According to r²SCAN, Rb2KPu3O12 (R-3m) has an energy above the ground-state hull of 37 meV/atom, an atomization energy per atom of 4.94 eV atom⁻¹, a ρ of 5.98 g/cm^3 and a ΔE_f with SOC of -2.467 eV atom⁻¹.
According to r²SCAN, the vacancy-vacancy pair (VHf–VO) in hafnium oxide (Pca2_1, orthorhombic) has a triple acceptor level (-2/-3) above E_v of 4.27 eV.
At the r²SCAN level, the (001) facet of T′-neodymium cuprate (terminated by a half layer of CuO2, with Nd beneath) shows a surface energy γ of 1.30 J m-2.
According to r²SCAN, AuRhSnSe3 (Cmcm, orthorhombic) has a first-neighbor distance r(Au–Se) of 2.50 Å, a first-neighbor distance r(Rh–Se) of 2.51 Å and a first-neighbor distance r(Sn–Se) of 2.75 Å.
According to r2SCAN+rVV10 shifted to the HSE06 gap, Pa2SeBr8 (C2/m, monoclinic) has a theoretical onset energy in excess of the band gap E_g of 0.00 eV, an E_onset (direct absorption, α = 10/μm) of 2.11 eV and an ideal solar cell efficiency η (thickness L = 0.5 μm, direct absorption) of 22.3 %.
At the r²SCAN level, K3CdF6 (P2_1/c, monoclinic) shows a cadmium electric field gradient (V_zz) of -2.01 ×10²¹ V/m² and a η_Q(Cd) of 0.55.
According to r²SCAN, BaNd2CuO5 (P4/mbm) (at 600 K) has a κ_lat of 2.1 W m⁻¹ K⁻¹, an isotopically pure lattice thermal conductivity of 2.1 W m⁻¹ K⁻¹, a polycrystalline lattice thermal conductivity (100 nm grain size) of 1.9 W m⁻¹ K⁻¹, a phonon thermal diffusivity D_ph of 0.77 mm²/s, a volumetric heat capacity at constant volume of 2.71 MJ/(m³ K) and a heat-capacity-weighted anharmonic phonon linewidth as a percentage of frequency of 5.9.
According to r2SCAN+rVV10, C26H32Cl2N4NiO2 (P-1, triclinic) has a 45 component of the elastic stiffness tensor in Voigt notation of 0.3 GPa, a 46 component of the elastic stiffness tensor in Voigt notation of -0.4 GPa and a 56 component of the elastic stiffness tensor in Voigt notation of 0.0 GPa.